Calculated properties

NiPt3Zn4 (I4/mmm, no. 139) by DFT-r2SCAN → average volume of nickel atoms by Bader partitioning 12.2 Å3, average volume of platinum atoms by Bader partitioning 18.3 Å3, average volume of zinc atoms by Bader partitioning 10.4 Å3
Sr3Au4Sb4 (Immm) by r2SCAN+rVV10 → average volume of strontium atoms by Bader partitioning 20.2 Å3, average volume of gold atoms by Bader partitioning 29.3 Å3, average volume of antimony atoms by Bader partitioning 29.8 Å3
C4H14MoN2S4 (P-1, no. 2) by r2SCAN+rVV10 → average volume of nitrogen atoms by Bader partitioning 12.5 Å3, average volume of hydrogen atoms by Bader partitioning 5.2 Å3, average volume of molybdenum atoms by Bader partitioning 14.7 Å3, average volume of carbon atoms by Bader partitioning 8.2 Å3, average volume of sulfur atoms by Bader partitioning 35.1 Å3
Ba2La3Si7 (P-62m, no. 189) by DFT-r2SCAN → average volume of barium atoms by Bader partitioning 28.4 Å3, average volume of lanthanum atoms by Bader partitioning 24.9 Å3, average volume of silicon atoms by Bader partitioning 25.8 Å3
La6Co2Pt (P-31m, no. 162) by r2SCAN+rVV10 → average volume of lanthanum atoms by Bader partitioning 34.5 Å3, average volume of cobalt atoms by Bader partitioning 24.3 Å3, average volume of platinum atoms by Bader partitioning 34.1 Å3
CaNiIn (Pnma) by DFT-r2SCAN → average volume of calcium atoms by Bader partitioning 14.3 Å3, average volume of nickel atoms by Bader partitioning 22.2 Å3, average volume of indium atoms by Bader partitioning 26.1 Å3
Sc6IrGa5 (Cmmm) by DFT-r2SCAN → average volume of scandium atoms by Bader partitioning 11.6 Å3, average volume of iridium atoms by Bader partitioning 29.5 Å3, average volume of gallium atoms by Bader partitioning 24.0 Å3
GaAl (I41/amd, no. 141) by DFT-r2SCAN → average volume of gallium atoms by Bader partitioning 19.1 Å3, average volume of aluminum atoms by Bader partitioning 14.0 Å3
Mg4IrGe (C2/c) by DFT-r2SCAN → average volume of magnesium atoms by Bader partitioning 8.1 Å3, average volume of iridium atoms by Bader partitioning 41.5 Å3, average volume of germanium atoms by Bader partitioning 49.7 Å3
C10H8CdN2O4S (P-421m, no. 113) by r2SCAN+rVV10 → average volume of nitrogen atoms by Bader partitioning 13.5 Å3, average volume of hydrogen atoms by Bader partitioning 5.7 Å3, average volume of cadmium atoms by Bader partitioning 14.7 Å3, average volume of carbon atoms by Bader partitioning 10.8 Å3, average volume of oxygen atoms by Bader partitioning 15.8 Å3, average volume of sulfur atoms by Bader partitioning 3.5 Å3
NiAsSe (Pca21, no. 29) by DFT-r2SCAN → average volume of nickel atoms by Bader partitioning 11.4 Å3, average volume of arsenic atoms by Bader partitioning 18.1 Å3, average volume of selenium atoms by Bader partitioning 20.3 Å3
NaLiFe2Si4O12 (C2) by r2SCAN+U → average volume of sodium atoms by Bader partitioning 7.7 Å3, average volume of lithium atoms by Bader partitioning 3.6 Å3, average volume of iron atoms by Bader partitioning 7.6 Å3, average volume of silicon atoms by Bader partitioning 2.7 Å3, average volume of oxygen atoms by Bader partitioning 14.6 Å3